Q: What does HSE06 with spin–orbit coupling give for Sn<sub>0.09375</sub>Ge<sub>0.90625</sub>/Si, coherently strained to (001)-oriented Ge?
A: The ΔE<sub>c</sub> (Si relative to Sn0.09375Ge0.90625) is -0.719 eV, the ΔE<sub>v</sub> (Sn0.09375Ge0.90625 relative to Si) is 0.728 eV, the calculated band gap E<sub>g</sub> of Sn0.09375Ge0.90625 is 0.459 eV and the calculated band gap E<sub>g</sub> of Si is 0.469 eV.